r2SCAN with HSE06 band edges run on akimotoite (MgSiO3), lithium incorporated on the magnesium sublattice (remark: further charges may be stable) finished: transition level ε(0/−) measured from the VBM = 1.67 eV, transition level ε(0/−) measured down from the CBM = 6.46 eV
PBE0 run on 2H-AlN, lithium–hydrogen defect pair (Li_{Al}–H_{i}) finished: transition level ε(+/0) measured from the VBM = 0.89 eV, transition level ε(0/−) measured from the VBM = 1.46 eV, transition level ε(−/3−) measured from the VBM = 5.41 eV
HSE06 run on CaCuN (space group P42/mmc), O on N's site (remark: further charges may be stable) finished: transition level ε(+/0) measured from the VBM = 1.37 eV, transition level ε(+/0) measured down from the CBM = 0.01 eV
r2SCAN run on non-crystalline Hf33.33O66.67, carbon at an interstitial site, arithmetic mean over sites (remark: the same calculation in HSE06 failed its lab check; a learned potential made the glass) finished: transition level ε(−/3−) measured from the VBM = 3.14 eV, transition level ε(2−/4−) measured from the VBM = 3.22 eV, transition level ε(2+/2−) measured from the VBM = 2.84 eV, transition level ε(2+/4−) measured from the VBM = 2.97 eV
r2SCAN run on non-crystalline Si36.36N18.18O45.45, iridium incorporated on the silicon site, arithmetic mean over sites (remark: the same calculation in HSE06 failed its lab check in oxides; a learned potential made the glass) finished: transition level ε(+/0) measured from the VBM = 0.40 eV, transition level ε(0/−) measured from the VBM = 2.06 eV, transition level ε(−/2−) measured from the VBM = 3.81 eV
HSE06 run on triclinic Lu5GaS9 (space group P-1, no. 2), silicon incorporated on the gallium sublattice finished: transition level ε(+/0) measured from the VBM = 2.71 eV, transition level ε(+/0) measured down from the CBM = 0.05 eV
r2SCAN with HSE06 band edges run on SrSc2S4 (space group Pnma), F on S's site, site 4c at 0.09 0.25 0.57 finished: transition level ε(+/0) measured from the VBM = 2.30 eV, transition level ε(+/0) measured down from the CBM = 0.03 eV
HSE06 run on ilmenite-type ZnSnO3 (space group R-3, no. 148), zinc-on-tin antisite defect finished: transition level ε(+/0) measured from the VBM = 0.84 eV, transition level ε(+/0) measured down from the CBM = 2.51 eV, transition level ε(0/−) measured from the VBM = 0.97 eV, transition level ε(0/−) measured down from the CBM = 2.38 eV, transition level ε(−/2−) measured from the VBM = 1.29 eV, transition level ε(−/2−) measured down from the CBM = 2.07 eV
HSE06 run on tetragonal ZrO2 (space group P42/nmc, no. 137), copper at an interstitial site (remark: further charges may be stable) finished: transition level ε(3+/2+) measured from the VBM = 1.04 eV, transition level ε(3+/2+) measured down from the CBM = 4.68 eV, transition level ε(2+/+) measured from the VBM = 2.28 eV, transition level ε(2+/+) measured down from the CBM = 3.43 eV, transition level ε(+/−) measured from the VBM = 5.12 eV, transition level ε(+/−) measured down from the CBM = 0.60 eV
r2SCAN with HSE06 band edges run on trigonal Li2Pt(IO3)6 (space group P3, no. 143), oxygen interstitial finished: transition level ε(2+/0) measured from the VBM = 1.18 eV, transition level ε(2+/0) measured down from the CBM = 2.36 eV, transition level ε(0/2−) measured from the VBM = 2.35 eV, transition level ε(0/2−) measured down from the CBM = 1.19 eV
DD-RSH-CAM run on Ca3In2Si3O12 garnet, nitrogen incorporated on the oxygen sublattice (remark: further charges may be stable) finished: transition level ε(0/−) measured from the VBM = 4.43 eV, transition level ε(0/−) measured down from the CBM = 3.09 eV
r2SCAN with HSE06 band edges run on orthorhombic MgSiP2 (space group Pna21, no. 33), lithium incorporated on the magnesium sublattice (remark: further charges may be stable) finished: transition level ε(0/−) measured from the VBM = 0.32 eV, transition level ε(0/−) measured down from the CBM = 2.23 eV
r2SCAN+rVV10 with HSE06 band edges run on BaGaAlTe4 (space group P4/nbm), Mg on Al's site finished: transition level ε(0/−) measured from the VBM = 0.10 eV, transition level ε(0/−) measured down from the CBM = 1.57 eV
PBE0 run on quartz (SiO2) (space group P3221, no. 154), copper at an interstitial site finished: transition level ε(2+/+) measured from the VBM = 1.76 eV
r2SCAN with HSE06 band edges run on RuPSe (space group P21/c), F on Se's site finished: transition level ε(+/0) measured from the VBM = 0.32 eV, transition level ε(+/0) measured down from the CBM = 0.50 eV, transition level ε(0/−) measured from the VBM = 0.67 eV, transition level ε(0/−) measured down from the CBM = 0.15 eV
r2SCAN with HSE06 band edges run on diamond-cubic Ge (space group Fd-3m, no. 227), vacancy (remark: In silicon so small a cell misses the pairing of the vacancy's bonds, so +1 comes out stable, which it isn't, and in r2SCAN the levels were 0.4 eV off) finished: transition level ε(0/−) measured from the VBM = 0.14 eV, transition level ε(0/−) measured down from the CBM = 0.63 eV, transition level ε(−/2−) measured from the VBM = 0.31 eV, transition level ε(−/2−) measured down from the CBM = 0.46 eV, transition level ε(2−/3−) measured from the VBM = 0.42 eV, transition level ε(2−/3−) measured down from the CBM = 0.34 eV
HSE06 run on monoclinic Ag3P11 (space group Cm, no. 8), selenium incorporated on the phosphorus sublattice, Wyckoff position 2a (0.81, 0, 0.04) finished: transition level ε(+/0) measured from the VBM = 1.03 eV, transition level ε(+/0) measured down from the CBM = 0.41 eV, transition level ε(0/−) measured from the VBM = 1.08 eV, transition level ε(0/−) measured down from the CBM = 0.37 eV
r2SCAN+rVV10 with HSE06 band edges run on zincblende InP, titanium incorporated on the indium sublattice finished: transition level ε(+/0) measured from the VBM = 0.88 eV, transition level ε(+/0) measured down from the CBM = 0.53 eV; vs measured: InP (F-43m): defect level below the conduction band 0.63 eV (for Ti, donor, substitutional, DLTS), defect level below the conduction band 0.63 eV (for Ti, donor, Ti4+/Ti3+, DLTS)
r2SCAN+rVV10 with HSE06 band edges run on monoclinic Na3NdSc2Te6 (space group C2/m, no. 12), hydrogen at an interstitial site (remark: further charges may be stable; 4f levels left out) finished: transition level ε(+/−) measured from the VBM = 0.62 eV, transition level ε(+/−) measured down from the CBM = 0.90 eV
r2SCAN with HSE06 band edges run on trigonal Li3HoSb2 (space group P-3m1, no. 164), holmium interstitial (remark: 4f levels left out) finished: transition level ε(3+/2+) measured from the VBM = 0.08 eV, transition level ε(3+/2+) measured down from the CBM = 0.06 eV, transition level ε(2+/+) measured from the VBM = 0.11 eV, transition level ε(2+/+) measured down from the CBM = 0.03 eV, transition level ε(+/0) measured from the VBM = 0.13 eV, transition level ε(+/0) measured down from the CBM = 0.01 eV
HSE06 run on Sb2S6O21 (space group P-1), interstitial H finished: transition level ε(+/−) measured from the VBM = 2.88 eV, transition level ε(+/−) measured down from the CBM = 3.09 eV
HSE06 run on wurtzite BeO (space group P63mc, no. 186), sulfur incorporated on the oxygen sublattice (remark: further charges may be stable) finished: transition level ε(4+/2+) measured from the VBM = 0.51 eV, transition level ε(4+/2+) measured down from the CBM = 9.07 eV, transition level ε(2+/+) measured from the VBM = 1.50 eV, transition level ε(2+/+) measured down from the CBM = 8.07 eV, transition level ε(+/0) measured from the VBM = 1.57 eV, transition level ε(+/0) measured down from the CBM = 8.01 eV
r2SCAN+rVV10 with HSE06 band edges run on antifluorite Na2Se, sodium interstitial finished: transition level ε(+/0) measured from the VBM = 2.96 eV, transition level ε(+/0) measured down from the CBM = 0.09 eV
r2SCAN+rVV10 with HSE06 band edges run on SrLaSbTe (space group R3m), La on Sr's site finished: transition level ε(+/0) measured from the VBM = 0.90 eV, transition level ε(+/0) measured down from the CBM = 0.01 eV